DFT results

Ru2NiCu2Al5 (space group Cm) by r²SCAN => computed band gap 0.00 eV
Ho$_{3}$InS$_{6}$ (space group Pnnm, No. 58) by r²SCAN => mean Bader basin volume (Ho) 15.1 Å³, mean Bader basin volume (In) 14.6 Å³, mean Bader basin volume (S) 25.1 Å³
Pb$_{2}$SeTe (space group R-3m, No. 166), -1.5% isotropic strain within the (0001) plane by r²SCAN => volume 31.6 Å³ per atom
K4TlNp3O12 (space group Im-3m), 237Np Mössbauer spectrum by r²SCAN => isomer shift against NpAl2 (Np) -58 mm/s
Rb2TiTeO6 (space group R3) by r2SCAN shifted to the HSE06 gap => refractive index at long wavelengths 1.84, electronic permittivity 3.40, refractive index at 589 nm 1.88, birefringence at long wavelengths 0.077, birefringence at 589 nm 0.089, Abbe number 30
HfSe2S (space group P21/m) by G0W0 with spin-orbit coupling => computed band gap 1.36 eV
RbK2PuF6 (space group P21/c) by r2SCAN+U => site moments (Pu) 4.37 μB
RbCdInCl$_{6}$ (space group P312, No. 149) by GGA-PBEsol (remark: doubtful) => hole mass (harmonic mean over directions) 5.948 m_e
ZnSnF6 (space group Fm-3m) by r²SCAN => computed least direct gap 4.38 eV, computed band gap with spin-orbit coupling 4.37 eV
Au$_{6}$GaGe (space group P-1, No. 2) by r²SCAN => electrons per atom (filled shells, Ge 4s) 1.8, band centre from the Fermi level (filled shells, Ge 4s) -7.87 eV, electrons per atom (filled shells, Ge 4p) 2.6, band centre from the Fermi level (filled shells, Ge 4p) -4.18 eV
AuAsAt (space group P-1) by HSE => computed band gap 0.84 eV
Sn$_{2}$OF$_{2}$ (space group P4$_{2}$/nmc, No. 137) by r²SCAN => density 5.61 g/cm³; vs experimental value: Sn2OF2 (C2/m): density = 5.11 g/cm³ (single crystal, measured density)
KBaCu (space group P-3m1, No. 164), spin-orbit: if heavy by r2SCAN with the coupling to phonons => Sommerfeld coefficient γ in r2SCAN, with any correction for spin-orbit coupling 6.00 mJ/(mol K²)
CsNaOsO$_{4}$ (space group I-4, No. 82), -1% isotropic strain within the (100) plane by r²SCAN => computed band gap 1.43 eV
Zn$_{3}$MnF$_{8}$ (space group Cm, No. 8) by r2SCAN+U => electron density of states mass 0.51 m_e, effective density of conduction states at 300 K 9.2e+18 per cm³, distance to the next conduction band of its spin 2.41 eV, hole mass 21 m_e, hole density of states mass 13 m_e, effective density of valence states at 300 K 1.2e+21 per cm³
Rb$_{2}$CaMn$_{2}$Te$_{4}$ (space group C2/m, No. 12) by PET-OMat-S (machine-learned potential) => lowest optical phonon at the zone centre (negative if imaginary) 43.05 cm⁻¹
Ca$_{2}$IrSi (space group Amm2, No. 38) by r²SCAN => reflectance (450 nm) 50 %, reflectance (550 nm) 51 %, reflectance (633 nm) 57 %, reflectance (650 nm) 56 %
CeAu2Al2 (space group P4/nmm) by r²SCAN => largest spin moment within a sphere 1.00 μB
PZT 25/75 (Pb$_{4}$ZrTi$_{3}$O$_{12}$) (space group I4mm, No. 107), titanium 2p core state, reference: titanium, in space group 194 by r²SCAN => binding energy from the valence band top 455.61 eV, binding energy shift 1.81 eV, initial state part of the shift 0.06 eV, screening part of the shift 1.76 eV
monoclinic hafnium dioxide (space group P2$_{1}$/c, No. 14), Sr$_\text{Hf}$–Zr$_\text{Hf}$ pair by HSE => binding energy (positive if they attract) (Sr_Hf(-1) + Zr_Hf(0) → Sr_Hf–Zr_Hf(-1)) 0.05 eV, binding energy (positive if they attract) (Sr_Hf(-2) + Zr_Hf(0) → Sr_Hf–Zr_Hf(-2)) 0.05 eV
HfNBr/MoTe$_{2}$ van der Waals heterostructure by r2SCAN+rVV10 with HSE06 band edges => electron barrier from the lower sheet into the upper -0.363 eV
Sc$_{2}$Mn$_{2}$GeSiC (space group Cm, No. 8) by r2SCAN + spin-orbit coupling => magnetic anisotropy energy 0.028 meV per magnetic atom
UCuAs2 (space group P4/nmm) by r²SCAN => formation energy -0.68 eV per atom
BaSrPdAl (space group R3m, No. 160) by r2SCAN+rVV10 => interband ε2 (3 eV) 3.2, interband ε2 (5 eV) 2.5